Calculated properties

Formula  Symmetry  Theory  Remark  Net moment per formula unit [μB]
tetragonal Gd₂ReO₅  No. 85  r2SCAN  -  0.00
monoclinic barium iodate  No. 8  optB86b-vdW  -  0.00
orthorhombic Ca₃Ir₂Zn₂Si₄  No. 71  r2SCAN  -  0.00
trigonal WB₂S₄  No. 143  r²SCAN+rVV10  -  0.00
cubic KSrCeSbO₆  No. 216  r2SCAN  -  0.00
LiGaSi2O6  C2/c  r2SCAN  -  0.00
tetragonal Cu₃NiS₄  No. 121  r2SCAN  the magnetic order is undecided  1.55
orthorhombic Th₃Hg₂C  No. 59  PBEsol  -  0.00
SrAl2O4  P6322  r2SCAN  -  0.00
tetragonal AgCuInGaS₄  No. 82  r²SCAN+rVV10  -  0.00
monoclinic Ag₁₅Pd₂Ir₁₅S₃₂  No. 3  r²SCANh  -  0.00
monoclinic Ag₂SnTe₂S  No. 9  r2SCAN  -  0.00
Th3P4-type La₃Se₄  -  AM05  -  0.00
hexagonal CsRb₂Ni₂F₉  No. 194  PBE+U  another spin order may be lower  6.01
orthorhombic LiAlSiS₄  No. 62  r2SCAN  -  0.00
tetragonal BaMn₂Sb₂  No. 139  revTPSS  in its own antiferromagnetic order  0.00